Calculated properties

crystal, theory, remark, "thermal conductivity (Allen-Feldman, 300 K) [W/m-K]", thermal diffusivity α at 300 K [mm²/s]
amorphous (Al₂O₃)₀.₆₂₆(TiO₂)₀.₃₇₄, r2SCAN+rVV10, a learned potential made the glass; this method failed its lab check; its conductivities tend to be low, 1.43, 0.565
amorphous (ZnO)₀.₇₆₅(Al₂O₃)₀.₂₃₅, r2SCAN+rVV10, a learned potential made the glass; this method failed its lab check; its conductivities tend to be low, 0.789, 0.311
amorphous Zr63Si29Hf8 oxide, r2SCAN+rVV10, a learned potential made the glass; this method failed its lab check; its conductivities tend to be low, 0.867, 0.374
amorphous (Y₂O₃)₀.₃₆₉(Ta₂O₅)₀.₁₉₇(TiO₂)₀.₃₆₁(Sc₂O₃)₀.₀₇₄, r2SCAN+rVV10, a learned potential made the glass; this method failed its lab check; its conductivities tend to be low, 0.880, 0.359
amorphous Ge23In12Se65, r2SCAN+rVV10, a learned potential made the glass; this method failed its lab check; its conductivities tend to be low, 0.158, 0.121
amorphous Y39Hf31Zr30 oxide, r2SCAN+rVV10, a learned potential made the glass; this method failed its lab check; its conductivities tend to be low, 0.926, 0.372
amorphous (Ta₂O₅)₀.₅₈₇(GeO₂)₀.₄₁₃, r2SCAN+rVV10, a learned potential made the glass; this method failed its lab check; its conductivities tend to be low, 0.638, 0.297
amorphous Sb53Te22S18Se7, r2SCAN+rVV10, a learned potential made the glass; this method failed its lab check; its conductivities tend to be low, 0.164, 0.129
amorphous (Ta₂O₅)₀.₂₇₉(Ga₂O₃)₀.₁₉₁(TiO₂)₀.₃₂₄(SiO₂)₀.₂₀₆, r2SCAN+rVV10, a learned potential made the glass; this method failed its lab check; its conductivities tend to be low, 0.705, 0.316
amorphous Hf54La24Al11Ti11 oxide, r2SCAN+rVV10, a learned potential made the glass; this method failed its lab check; its conductivities tend to be low, 0.791, 0.329
amorphous Si₀.₇₃Y₀.₂₇O₀.₇₈₂N₀.₇₂₂, r2SCAN+rVV10, a learned potential made the glass; this method failed its lab check; its conductivities tend to be low, 0.898, 0.430
amorphous (Ga₂O₃)₀.₃₅₁(SiO₂)₀.₃₇₈(WO₃)₀.₂₇, r2SCAN+rVV10, a learned potential made the glass; the cells have voids; this method failed its lab check; its conductivities tend to be low, 0.536, 0.278
amorphous (SiO₂)₀.₈₁₇(Al₂O₃)₀.₁₈₃, r2SCAN+rVV10, a learned potential made the glass; the cells have voids; this method failed its lab check; its conductivities tend to be low, 0.924, 0.519
amorphous Zr0.77Al0.12Ti0.11O1.94, r2SCAN+rVV10, a learned potential made the glass; this method failed its lab check; its conductivities tend to be low, 1.05, 0.418
amorphous Si38Al33Hf29 oxide, r2SCAN+rVV10, a learned potential made the glass; this method failed its lab check; its conductivities tend to be low, 0.781, 0.358
"amorphous Si₇₃B₁₁H₁₆ (at.%, mass density 2.262 g cm⁻³)", r2SCAN+rVV10, a learned potential made the glass; this method failed its lab check; its conductivities tend to be low, 0.670, 0.368
amorphous Hf₀.₆₂Y₀.₃₈O₀.₈₈₆N₀.₆₁₆, r2SCAN+rVV10, a learned potential made the glass; this method failed its lab check; its conductivities tend to be low, 0.755, 0.330
amorphous Ge₁₈Se₈₂, r2SCAN+rVV10, a learned potential made the glass; this method failed its lab check; its conductivities tend to be low, 0.132, 0.104
amorphous (Al₂O₃)₀.₄₁₈(SiO₂)₀.₃₆₉(ZrO₂)₀.₂₁₃, r2SCAN+rVV10, a learned potential made the glass; this method failed its lab check; its conductivities tend to be low, 1.11, 0.486
amorphous (Bi₂O₃)₀.₃₀₅(Ta₂O₅)₀.₂₅₈(HfO₂)₀.₄₃₈, r2SCAN+rVV10, a learned potential made the glass; this method failed its lab check; its conductivities tend to be low, 0.648, 0.286
amorphous Si64N36 at 2.281 g/cm³, r2SCAN+rVV10, a learned potential made the glass; this method failed its lab check; its conductivities tend to be low, 0.776, 0.470
amorphous Si oxynitride with 77% N, r2SCAN+rVV10, a learned potential made the glass; this method failed its lab check; its conductivities tend to be low, 1.35, 0.664
amorphous Ge₁₈As₄₁Te₄₁, r2SCAN+rVV10, a learned potential made the glass; this method failed its lab check; its conductivities tend to be low, 0.133, 0.103
amorphous Hf₀.₇₂Sr₀.₂₈O₁.₂₉₄N₀.₂₈₄, r2SCAN+rVV10, a learned potential made the glass; this method failed its lab check; its conductivities tend to be low, 0.712, 0.313